r2SCAN run on MgNb2O4 (space group Pbcm) finished: electron mass (along b) = 0.87 m_e, electron mass (along c) = 1.4 m_e, electron mass (along a) = 1.4 m_e
r2SCAN+U run on olivine LiFePO4 finished: electron mass (along b) = 3.8 m_e, electron mass (along a) = 5.7 m_e, electron mass (along c) = 11 m_e
r2SCAN run on Cu2PuO2(PO4)2 (space group C2/m, No. 12) finished: electron mass (along b) = 2.8 m_e
r2SCAN run on RbMnAsO (space group Pmc2_1, No. 26) finished: electron mass (along c) = 0.21 m_e, electron mass (along a) = 2.1 m_e, electron mass (along b) = 3.7 m_e
r2SCAN run on TlCu(SeO4)(OH) (space group P21/m) finished: electron mass (along b) = 2.0 m_e, electron mass (at 4° from [101]) = 16 m_e, electron mass (at 27° from a) = 45 m_e
r2SCAN run on BaNb2O6 (space group C222_1, No. 20) finished: electron mass (along a) = 0.57 m_e, electron mass (along c) = 7.8 m_e, electron mass (along b) = 8.4 m_e
r2SCAN+rVV10 run on C16H15BrN2O2 (space group Cc, No. 9) finished: electron mass (at 3° from [10−1]) = 0.83 m_e, electron mass (at 20° from the normal to the bc plane) = 3.5 m_e
r2SCAN run on NaH2F3 (space group Pnma) finished: electron mass (along a) = 0.61 m_e, electron mass (along c) = 0.62 m_e, electron mass (along b) = 0.64 m_e
r2SCAN run on CsKFe4S6 (space group Amm2) finished: electron mass (along a) = 14 m_e, electron mass (along b) = 20 m_e, electron mass (along c) = 28 m_e
r2SCAN+U run on MgInVO4 (space group P41) finished: electron mass (in the ab plane) = 42 m_e, electron mass (along c) = 17 m_e
r2SCAN+rVV10 run on AgSnAsSe3 (space group P2_1/m, No. 11) finished: electron mass (along b) = 0.16 m_e, electron mass (at 9° from c) = 0.57 m_e, electron mass (at 9° from the normal to the bc plane) = 0.90 m_e
r2SCAN+U+rVV10 run on MnVI4 (space group P2/m, No. 10) finished: electron mass (along b) = 0.61 m_e, electron mass (at 7° from [101]) = 29 m_e
r2SCAN+rVV10 run on CsHgBr2F (space group P2_1/m, No. 11) finished: electron mass (along b) = 0.38 m_e, electron mass (along [101]) = 0.46 m_e, electron mass (at 6° from [10−1]) = 0.72 m_e
r2SCAN+rVV10 run on Na2EuMgSb2 (space group Pmc21) finished: electron mass (along a) = 0.27 m_e, electron mass (along c) = 0.40 m_e, electron mass (along b) = 5.6 m_e
r2SCAN+rVV10 run on C15H15BF4N2 (space group P2_1, No. 4) finished: electron mass (along b) = 4.0 m_e, electron mass (along a) = 4.6 m_e
r2SCAN+rVV10 run on Cs2SbCl4F2 (space group P-1, No. 2) finished: electron mass (at 5° from [01−1]) = 2.1 m_e, electron mass (at 5° from [011]) = 29 m_e